Calculated properties

According to HSE, Zr4Ta3TiGe4 [I-42m, No. 121] has a unit-cell volume of 441.8 Å³ and a number of formula units Z of 2.

At the r²SCAN level, LaRh4In4 [I4/mmm, No. 139] shows a unit cell volume of 353.7 Å³ and a number of formula units Z of 2.

At the rVV10 level, Pt4SSe7 [P3m1, No. 156] shows a cell volume of 256.8 Å³, a number of formula units Z of 1 and a volume per atom of 21.40 Å³.

According to GGA-PBEsol, NaMoW2Se3 [P2_1/m, No. 11] has a cell volume V of 290.2 Å³ and a number of formula units Z of 2.

At the GGA-PBE level, InSc3AlN5 [R3m, No. 160] shows a unit-cell volume (hexagonal axes) of 336.9 Å³ and a number of formula units Z of 3.

At the r2SCAN+rVV10 level, AgInO(AsO4) [P-1, No. 2] shows a cell volume V of 815.4 Å³ and a number of atoms in the cell of 64.

At the r2SCAN+rVV10 level, RbK2Au3Bi2 [R-3m, No. 166] shows a cell volume V (hexagonal axes) of 738.2 Å³ and a number of formula units Z of 3.

At the r2SCAN+rVV10 level, CuAuGeSe3 [P-1] shows a unit cell volume of 286.4 Å³ and a number of atoms in the cell of 12.

At the SOGGA level, Cu2Ag2Al3 [P1, No. 1] shows a unit cell volume (Z = 1) of 100.3 Å³.

According to r2SCAN+D3(BJ)-ATM, NbVS5 [P21/m] has a volume of the conventional unit cell (14 atoms) of 261.1 Å³ and a volume per atom of 18.65 Å³.

At the r²SCAN level, Ni2AgIn [P-3m1] shows a unit-cell volume of 196.4 Å³, a number of atoms in the cell of 12 and a volume per atom of 16.36 Å³.

At the r2SCAN50 level, Cs2InCrI6 [Fm-3m, No. 225] (remark: not the ground state) shows a conventional cell volume of 1733 Å³, a number of atoms in the cell of 40 and a volume per atom of 43.33 Å³.

According to GGA-PBE, PbHgO2 [Pmma, No. 51] has a volume of the unit cell (Z = 2) of 136.0 Å³.

At the r²SCAN level, Mg2ZnO3 [P-3m1, No. 164] shows a unit-cell volume of 56.49 Å³ and a number of formula units Z of 1.

According to revTPSS, cubic perovskite SrTiO3 has a volume of the conventional unit cell (Z = 1) of 60.62 Å³.

At the r2SCAN+rVV10 level, Nb2PtCu [C2/m, No. 12] shows a unit cell volume (Z = 2) of 123.2 Å³.

According to r²SCAN, cubic perovskite CaCoH3 has a unit cell volume (Z = 1) of 44.40 Å³.

At the GGA-PBE level, Rb2TiF6 [P-3m1, No. 164] shows a conventional cell volume (9 atoms) of 155.3 Å³.

According to GFN1-xTB (tight binding), In2GaN3 [Cmc2_1, No. 36] has a cell volume of 375.6 Å³ and a number of formula units Z of 4.

At the HSE06+D3 level, OsO4 [I-42m, No. 121] shows a cell volume of 177.1 Å³ and a number of atoms in the cell of 10.

According to rVV10, C2BiSbO6 [R3m, No. 160] has a unit cell volume (hexagonal axes) of 407.8 Å³ and a number of atoms in the cell of 30.

According to SOGGA, BaAgZn6 [P4/mmm, No. 123] has a unit cell volume of 156.9 Å³ and a number of formula units Z of 1.

At the LDA level, SnGeSSe [Pmn2_1, No. 31] shows a unit cell volume of 179.2 Å³ and a number of formula units Z of 2.

At the r²SCAN level, Li7O2Cl3 [I4/mmm, No. 139] shows a unit cell volume (Z = 2) of 299.0 Å³.

At the r2SCAN+U level, Cs2RbPuCl6 [P2_1/c, No. 14] shows a unit cell volume (Z = 2) of 757.2 Å³.

According to HSE, Cd3HgSe4 [R3m, No. 160] has a unit-cell volume (hexagonal axes) of 698.7 Å³, a number of formula units Z of 3 and a volume per atom of 29.11 Å³.

According to r²SCAN, K6ZnO4 [P6_3mc, No. 186] has a cell volume V of 401.9 Å³ and a number of formula units Z of 2.

According to r²SCAN, Ba2NbVO6 [I4/mmm, No. 139] has a cell volume (20 atoms) of 264.4 Å³.

According to r²SCAN, Hf24InSi15 [Imm2] has a volume of the unit cell (80 atoms) of 1454 Å³.

At the r²SCAN level, SrPt2In3 [Cmcm] shows a unit cell volume of 542.2 Å³ and a number of atoms in the cell of 24.

At the GGA-PBEsol level, TeSe [P4/mmm] shows a unit cell volume of 52.39 Å³ and a number of atoms in the cell of 2.

According to r2SCAN+rVV10, PbTaO4 [Cc, No. 9] has a cell volume of 625.4 Å³ and a number of atoms in the cell of 48.